DFT results

| compound | symmetry | case | theory | remark | result | measured |
|---|---|---|---|---|---|---|
| tetragonal lead | I4/mmm, no. 139 | - | PBEsol | - | density 11.46 g/cm³; mean distance to the nearest neighbour 3.408 Å; lattice constant a 4.121 Å; lattice constant c 3.536 Å; mean distance from the Pb site to its 14 nearest neighbours 3.630 Å | Pb (Fm-3m): density 11.34 g/cm³ (cast) |
| hexagonal CuLa₃GeS₇ | P6₃, no. 173 | point defect V_Ge, at the allowed chemical potentials that minimize its formation energy | r²SCAN with HSE06 band edges | - | formation energy with Fermi level at valence band top (charge +2) 0.21 eV; formation energy with Fermi level at valence band top (charge 0) 2.17 eV; formation energy with Fermi level at valence band top (charge -1) 3.94 eV; formation energy with Fermi level at valence band top (charge -2) 4.82 eV; formation energy with Fermi level at valence band top (charge -4) 8.35 eV | - |
| Zn3BeO4 | I-42m | at 600 K | r²SCAN | - | frequency below which heat is carried (50%) 70 cm-1; frequency below which heat is carried (90%) 157 cm-1 | - |
| tetragonal MnCdGe | P4/nmm, no. 129 | - | r²SCAN | - | net moment 0.0 μB per atom | - |
| orthorhombic CdMg₃O₄ | Cmmm, no. 65 | - | r²SCAN | - | electronic permittivity 3.54; ionic permittivity 10.0; refractive index 1.88; birefringence 0.010; reflectance below the gap 0.094; electronic polarisability 9.06 Å³ per formula unit | - |
| tetragonal GaPdBaGe₂ | I4̄m2, no. 119 | - | r²SCAN | - | interband ε2 (3 eV) 11; interband ε2 (5 eV) 7.9 | - |
| tetragonal Au₃Ta | I4/mmm, no. 139 | - | r²SCAN | - | root-mean-square Fermi velocity 5.99 10⁵ m/s; plasma frequency along a 4.40 eV; plasma frequency along b 4.40 eV; plasma frequency along c 4.32 eV | - |
| Fm-3m PbS(100) on P4/nmm LaSF(001) | - | - | r²SCAN+rVV10 with HSE06 band edges | - | valence offset (film less substrate) 1.72 eV | - |
| orthorhombic Al₂AuMgLa | Imm2, no. 44 | - | r²SCAN | - | electrons per atom (filled shells, La 5d) 2.3; band centre from the Fermi level (filled shells, La 5d) -1.90 eV; electrons per atom (filled shells, La 4f) 0.1; band centre from the Fermi level (filled shells, La 4f) -1.51 eV; electrons per atom (filled shells, Au 5d) 9.6; band centre from the Fermi level (filled shells, Au 5d) -5.22 eV | - |
| monoclinic SrNi₂V₂O₈·2H₂O | C2/m, no. 12 | - | r²SCAN+U | - | energy of formation -1.9 eV per atom | - |
| monoclinic Ti₅Ni₃Cl₂₄ | C2/m, no. 12 | - | r²SCAN+U+rVV10 | the magnetic order is undecided | net moment 0.1 μB per atom | - |
| tetragonal Hf₂LaBaO₆ | P4/mmm, no. 123 | - | PBEsol | - | bulk modulus 175 GPa | - |
| ScF3 | Pm-3m | - | HSE06 | - | theoretical least direct gap 9.31 eV; theoretical band gap with spin-orbit coupling 8.78 eV | - |
| cubic Sc₂GeSe₄ | Fd3̄m, no. 227 | point defect N_Se, at the allowed chemical potentials that minimize its formation energy | r²SCAN+rVV10 with HSE06 band edges | - | formation energy with Fermi level in mid gap 1.17 eV | - |
| orthorhombic AcPb₂KCl₈ | Pmmm, no. 47 | - | r²SCAN+rVV10 | - | energy above hull 47 meV/atom; cohesive energy 3.86 eV/atom; density 4.57 g/cm³; formation energy with spin-orbit coupling -2.015 eV/atom | - |
| SnS(100) deposited on hexagonal CdS(101̄0) | - | - | r²SCAN+rVV10 | this method missed its lab check | valence offset (film less substrate) 0.89 eV; conduction offset (film less substrate) 0.35 eV | the interface of SnS with CdS: valence band offset 1.34 eV (SnS's edge is the higher, film, electrodeposited SnS on chemical bath CdS, XPS), conduction band offset 0.49 eV (SnS's edge is the higher, film, chemical bath SnS; from valence offset and gaps, XPS) |
| BaAuSb | I41md | - | r²SCAN+rVV10 | - | sunlight absorbed by an opaque piece 56 %; daylight through a 10 nm film 31 %; width of hyperbolic range 0.00 eV; mean interband ε2 from 800 to 2500 nm 8.1 | - |
| trigonal Cr₂KRb₃Cl₉ | P3̄m1, no. 164 | - | r²SCAN+U+rVV10 | - | volume 27 Å³ per atom | - |
| monoclinic DySm₂Tl₃S₆ | C2/m, no. 12 | - | HSE06 | 4f levels left out | theoretical band gap 2.2 eV | - |
| Ba2MgSbAs | Cmc21 | - | r²SCAN+SOC | The undoped crystal's own electrons and holes change the coefficient by 10 μV/K or more up to 10¹⁸ per cm³ at 900 K, and the second set's often at heavier doping and lower temperature too. Those values hang on the gap, and on giving electrons and holes the same relaxation time. r2SCAN usually makes a gap too narrow. HSE06 gives these bands a gap of 1.24 eV | undoped carriers of each sign (600 K) 1.4e+15 per cm³; undoped carriers of each sign (900 K) 9.3e+16 per cm³ | - |
| tetragonal Al₄Au₂YSi | P4/nmm, no. 129 | - | r²SCAN | - | interband ε2 (0.5 eV) 43; interband ε2 (0.75 eV) 40; interband ε2 (1 eV) 28; interband ε2 (1.25 eV) 23; interband ε2 (1.5 eV) 20; interband ε2 (2 eV) 20 | - |
| rhombohedral PbGa₂Br₆ | R3, no. 146 | (0001) biaxial strain, ε = -3% | SevenNet-0+D3(BJ) (machine-learned potential) | - | lowest optical phonon at the zone centre (negative if imaginary) 20.88 cm⁻¹ | - |
| tetragonal Pd₂LaO₄ | I4₁/a, no. 88 | - | r²SCAN | - | plasma frequency 1.98 eV; rms Fermi velocity 1.83 ×10⁵ m/s; resistivity times mean free path 27.9 ×10⁻¹⁶ Ω m²; lowest plasma frequency 0.65 eV; highest plasma frequency 2.38 eV; resistivity times mean free path along best axis 19.8 ×10⁻¹⁶ Ω m² | - |
| orthorhombic GaPdYLa | Amm2, no. 38 | - | r²SCAN | - | field gradient Vzz (La) 10.2 ×10²¹ V/m²; field gradient's asymmetry (La) 0.11; quadrupole coupling size (La) 50.9 MHz; highest NQR line (La) 10.9 MHz; field gradient Vzz (Y) -0.95 ×10²¹ V/m²; field gradient's asymmetry (Y) 0.36 | - |
| SrAgSeF | P4/nmm | at 300 K | r²SCAN | - | median free path (heat carriers) 2.5 nm; median speed (heat carriers) 1.7 km/s; median lifetime (heat carriers) 1.5 ps | - |
| orthorhombic BiBa₄SbO₈ | Cmmm, no. 65 | - | r²SCAN | has imaginary modes | electronic permittivity 4.45; refractive index 2.11; birefringence 0.024; reflectance below the gap 0.127; electronic polarisability 31.6 Å³ per formula unit; highest polar longitudinal frequency 643 cm-1 | - |
| NiNbO4 | I41md | - | r²SCAN+U | - | shear modulus 85.3 GPa; Young's modulus 221 GPa; Poisson ratio 0.30; density 5.56 g/cm³; hydrostatic bulk modulus 179 GPa; universal anisotropy index 1.6 | - |
| Y5BiTe5 | C2/m | (001) surface, ending in half a plane of Te over YTe | r²SCAN+rVV10 | - | outer atoms move out from slab middle (Te) 0.06 Å | - |
| BaAu2SnS4 | I222 | O substituting for S, 1 in 16 | HSE06 | doubtful: it includes the strain energy of another functional's geometry | substitution energy -0.6 eV | - |
| rhombohedral ScY₃S₆ | R3̄, no. 148 | 300 K | r²SCAN | - | median free path (heat carriers) 96 nm; median speed (heat carriers) 2.7 km/s; median lifetime (heat carriers) 28 ps | - |
| orthorhombic Mn₂KF₇ | Cmmm, no. 65 | - | HSE06 | doubtful | theoretical band gap 2.2 eV | - |
| trigonal Pa₂SrO₆ | P3̄m1, no. 164 | - | HSE06 | - | theoretical band gap 5.0 eV | - |